Simulation summary

Calculations on CuSeF6 (space group P-1) with DFT-r2SCAN yield an energy above the hull (EAH) of 142 meV atom⁻¹, a cohesive energy per atom of 3.13 eV atom⁻¹ and a theoretical density of 4.12 g cm⁻³. With DFT-r2SCAN, we obtain for Bi2 Pd8 Si1 (space group No. 12) a Re ε$_r$ at 633 nm wavelength of -5.3 and an optical dielectric constant (imaginary part, 633 nm) of 17. Calculations on Al3 Nb1 Pt1 Ti1 (space group No. 38) with PET-OMat-S (machine-learned potential) yield a frequency of the lowest Γ-point optical mode (negative values denote imaginary frequencies) of 118.9 cm-1. With DFT-r2SCAN, we obtain for Ca1 Ga1 Ge1 Ir2 (space group No. 129) an average Bader volume of Ca of 13.0 Å³, an average Bader volume of Ir of 23.8 Å³, an average Bader volume of Ga of 14.0 Å³ and an average Bader volume of Ge of 14.9 Å³. With DFT-r2SCAN, we obtain for O6 Sb1 Ti1 Tl1 (space group No. 149) an antimony 5s occupation number per atom of 0.7, an antimony 5s band centre (filled states only, valence band top at zero) of -7.34 eV, an antimony 5p occupation number per atom of 1.0, an antimony 5p band centre (filled states only, valence band top at zero) of -4.19 eV, an oxygen 2p occupation number per atom of 5.0 and an oxygen 2p band centre (filled states only, valence band top at zero) of -2.08 eV. Calculations on the point defect $\mathrm{F_{O}}$ in Ga1 In1 O3 (space group No. 148) with DFT-HSE06 yield an ε(1+/0) − E$_v$ of 3.40 eV and an E$_c$ − ε(1+/0) of 0.02 eV. With DFT-r2SCAN, we obtain for Ca2 Ni2 Sn3 (space group No. 12) an interband imaginary permittivity ε″ at 3 eV of 13 and an interband imaginary permittivity ε″ at 5 eV of 7.8. Calculations on Ag1 Mn2 S4 Sn1 (space group No. 82) with MACE-MPA-0 (machine-learned potential) yield a bulk elastic modulus of 48 GPa. With r2SCAN with HSE06 band edges, we obtain for the point defect $\mathrm{V_{Tm}}$ in pyrochlore Tm$_2$Ti$_2$O$_7$ (in the growth that favours it most) (remark: further charges may be stable) a defect formation energy with E$_F$ halfway between the VBM and CBM of 0.68 eV. Calculations on Bi1 Sb3 Se6 (space group No. 11) (at 300 K) with r2SCAN+rVV10 yield a force from third-order IFCs as % of that from second-order IFCs at classical thermal displacements of 20, a 100 × τ$_{4ph}$⁻¹/τ$_{total}$⁻¹ for heat-carrying modes of 11 and a percentage contribution of tunneling to thermal conductivity of 41. Calculations on Fe1 Ge1 Pb1 (space group No. 127) with DFT-PBEsol yield an E$_f$ of 0.2 eV atom⁻¹. Calculations on Ca2AlF7 (space group Pnma) with DFT-r2SCAN yield an energy above the hull (EAH) of 1 meV atom⁻¹, a cohesive energy per atom of 5.48 eV atom⁻¹ and a theoretical density of 3.12 g cm⁻³. Calculations on Nb1 Si2 Zr1 (space group No. 11) with DFT-PBEsol yield a frequency of the lowest Γ-point optical mode (negative values denote imaginary frequencies) of 140.8 cm-1, an e-ph coupling constant of 0.433 and an electron mean free path (EMFP) at room temperature of 5.631 nm. Calculations on a nearest-neighbor $\mathrm{C_{Ga}}$–$\mathrm{P_{N}}$ pair in wurtzite GaN with DFT-HSE06 (remark: C_Ga–P_N(+5) may not be converged; C_Ga–P_N can rearrange into a lower defect) yield a metastable ε(5+/4+) − E$_v$ of 0.78 eV and a metastable E$_c$ − ε(5+/4+) of 2.42 eV. Calculations on C1 Mo1 N1 Ta1 (space group No. 44) with MACE-MPA-0 (machine-learned potential) yield a bulk elastic modulus of 369 GPa. With revPBE+D3, we obtain for MoPt2-type VPt$_2$ a net magnetic moment μ of 0.0 Bohr magnetons per atom. Calculations on As1 F6 Rb1 (space group No. 148) with DFT-r2SCAN yield a F$_{vib}$ including zero-point energy at 50 K of 57 meV atom⁻¹, a F$_{vib}$ including zero-point energy at 100 K of 53 meV atom⁻¹, a F$_{vib}$ including zero-point energy at 200 K of 37 meV atom⁻¹, a F$_{vib}$ including zero-point energy at 298 K of 12 meV atom⁻¹, a F$_{vib}$ including zero-point energy at 600 K of -99 meV atom⁻¹ and a F$_{vib}$ including zero-point energy at 1000 K of -304 meV atom⁻¹. With r2SCAN with HSE06 band edges, we obtain for the point defect $\mathrm{F_{N}}$ in F1 N1 Sr2 (space group No. 227) (remark: further charges may be stable) a photoluminescence linewidth at room temperature for recombination of a valence-band hole with the defect in charge state 0 of 0.39 eV. Calculations on Ba4GaTaO8 (space group Cmmm) (at 600 K) with DFT-r2SCAN yield a force from third-order IFCs as % of that from second-order IFCs at classical thermal displacements of 23, a 100 × τ$_{4ph}$⁻¹/τ$_{total}$⁻¹ for heat-carrying modes of 14 and a percentage contribution of tunneling to thermal conductivity of 22. Calculations on the point defect $\mathrm{V_{N}}^{0}$ in C1 N3 Nb3 Ti1 (space group No. 221) (32-atom cell) with DFT-PBEsol yield a DOS within ~0.4 eV of E$_F$ of 0.452 states/eV per atom. With r2SCAN+rVV10 with HSE06 band edges, we obtain for the point defect $\mathrm{Be_{Al}}$ in Al1 In1 Mg1 Te4 (space group No. 82) (in the growth that favours it most) a defect formation energy with E$_F$ halfway between the VBM and CBM of 0.43 eV. With DFT-HSE06, we obtain for Mg on Al's site next to interstitial H in rhombohedral LaAlO3 (space group R-3c) (remark: a level of Mg_Al–H_i may be missing) a total magnetization for charge state q = +2 of 2 μ_B, a total magnetization for charge state q = +1 of 1 μ_B, a total magnetization for charge state q = 0 of 0 μ_B and a total magnetization for charge state q = -2 of 0 μ_B. Calculations on NbS3 (space group Cmcm) with vdW-DF-C09 yield a DOS within ~0.2 eV of E$_F$ of 0.262 states/eV per atom. Calculations on Ca2 La1 Se3 (space group No. 71) with DFT-r2SCAN yield an E$_f$ of -2.2 eV atom⁻¹. Calculations on ordered Mg$_{0.5}$Cd$_{0.5}$S (space group No. 8) with DFT-r2SCAN (remark: signs depend on the cell's orientation) yield a piezo coefficient d11 of -5.6 pC/N, a piezo coefficient d12 of 2.6 pC/N, a piezo coefficient d13 of 2.9 pC/N, a piezo coefficient d15 of -4.7 pC/N, a piezo coefficient d24 of 9.2 pC/N and a piezo coefficient d26 of 4.6 pC/N. Calculations on Pt3 Se8 Ta2 (space group No. 55) with DFT-HSE06 yield a calculated E$_g$^dir of 1.31 eV. With r2SCAN with HSE06 band edges, we obtain for YSi on BeTe(001) (remark: this method failed a lab check: a barrier's change between two contacts on one III–V crystal; this method failed a lab check: a barrier's change between two nitrides or other such compounds on Si or Ge) a Schottky barrier Φ$_n$ of 1.26 eV and a Schottky barrier Φ$_p$ of 1.15 eV. Calculations on Ag1 Mg2 Sc2 (space group No. 139) with DFT-r2SCAN yield an unscreened Drude plasma energy of 3.91 eV, an unscreened plasma energy (minimum over polarisation directions) of 2.99 eV, an energy of the lowest-lying plasmon of 11.48 eV, a localised surface plasmon Q factor (−ε$_1$/ε$_2$) for 633 nm light of 0.57, a solar-weighted absorptance of an optically thick sample of 39 % and a visible light transmission (VLT) through a 10 nm film of 38 %. Calculations on B2 F10 H1 Y1 (space group No. 11) with DFT-r2SCAN yield an energy above the hull (EAH) of 0.0 meV atom⁻¹, a cohesive energy per atom of 5.25 eV atom⁻¹ and a theoretical density of 3.22 g cm⁻³. With DFT-HSE06, we obtain for Ge1 In2 Mg1 N4 (space group No. 121) an atomic volume of 14 Å³/atom. Calculations on Ra3AmTa2O9 (space group P-3m1) with DFT-r2SCAN yield a magnitude of the Am spin magnetic moment with spin-orbit coupling of 5.60 μ_B and a total spin magnetization with SOC of 6.82 μB per formula unit. Calculations on Ruddlesden-Popper Ca$_2$MnO$_4$ (space group No. 142) (at 300 K) with r2SCAN+U yield a force from third-order IFCs as % of that from second-order IFCs at classical thermal displacements of 13, a 100 × τ$_{4ph}$⁻¹/τ$_{total}$⁻¹ for heat-carrying modes of 18 and a percentage contribution of tunneling to thermal conductivity of 22.